DFT results

Crystal & Space group & Functional & Result \\
\hline
Sr$_3$Au$_4$In$_7$ & C2/m & r²SCAN & mean Sr Bader volume 19.6 Å3; mean Au Bader volume 29.7 Å3; mean In Bader volume 24.6 Å3 \\
AgSe2O5 & C2/c & r2SCAN+rVV10 & elastic stiffness C46 -0.9 GPa \\